| formula | symmetry | method | conventional cell volume [Å³] | number of atoms in the cell |
|---|---|---|---|---|
| Cr1 Ir1 | P4/mmm, No. 123 | r²SCAN | 25.78 | 2 |